First-principles data

[r2SCAN] Hf₄IrAg (P4/mmm, No. 123): Hf–Ir nearest-neighbor distance = 2.83 Å, Hf–Ag nearest-neighbor distance = 3.00 Å
[r2SCAN] Sc₅Pd₄Ga (P4/mmm, No. 123): Sc–Pd nearest-neighbor distance = 2.82 Å, Sc–Ga nearest-neighbor distance = 2.89 Å
[r2SCAN+rVV10] ordered In₀.₂₅Ga₀.₂₅Al₀.₅Cl₂ (P3̄m1, No. 164): Al–Cl nearest-neighbor distance = 2.12 Å, Ga–Cl nearest-neighbor distance = 2.99 Å, In–Cl nearest-neighbor distance = 3.24 Å
[r2SCAN+rVV10] Fr₂NaEuCl₆ (Fm3̄m, No. 225): Eu–Cl nearest-neighbor distance = 2.67 Å, Na–Cl nearest-neighbor distance = 2.72 Å, Fr–Cl nearest-neighbor distance = 3.81 Å
[r2SCAN] Hf₄Fe₂In₃Sn₂ (P2/m, No. 10): minimum Fe–Fe interatomic distance = 2.55 Å, Hf–Fe nearest-neighbor distance = 2.61 Å, Fe–In nearest-neighbor distance = 2.81 Å, Fe–Sn nearest-neighbor distance = 2.82 Å, minimum In–In interatomic distance = 2.96 Å
[r2SCAN+rVV10] C₁₇H₁₀F₅FeNO (P2₁, No. 4): H–O nearest-neighbor distance = 0.99 Å, H–C nearest-neighbor distance = 1.08 Å, N–C nearest-neighbor distance = 1.30 Å, C–F nearest-neighbor distance = 1.33 Å, C–O nearest-neighbor distance = 1.35 Å, minimum C–C interatomic distance = 1.38 Å
[r2SCAN] Ti₆CuP₂ (P6̄2m, No. 189): Ti–Cu nearest-neighbor distance = 2.44 Å, Ti–P nearest-neighbor distance = 2.55 Å
[r2SCAN] Zr₃Co₈Ga (R3m, No. 160): minimum Co–Co interatomic distance = 2.41 Å, Zr–Co nearest-neighbor distance = 2.75 Å, Co–Ga nearest-neighbor distance = 2.76 Å
[r2SCAN+U+rVV10] NiMnI6 (C2/m): Ni–I nearest-neighbor distance = 2.67 Å, Mn–I nearest-neighbor distance = 2.69 Å
[r2SCAN] Y₃Cu₈Zn₃ (Immm, No. 71): Cu–Zn nearest-neighbor distance = 2.45 Å, Y–Cu nearest-neighbor distance = 2.90 Å
[r2SCAN] Th₂CoNiSi₄ (Amm2, No. 38): Co–Si nearest-neighbor distance = 2.28 Å, Ni–Si nearest-neighbor distance = 2.31 Å, Th–Si nearest-neighbor distance = 3.08 Å
[r2SCAN+U+rVV10] Rb₃Ag₂CrBr₉ (P3̄m1, No. 164): Cr–Br nearest-neighbor distance = 2.53 Å, Ag–Br nearest-neighbor distance = 2.66 Å, Rb–Br nearest-neighbor distance = 3.73 Å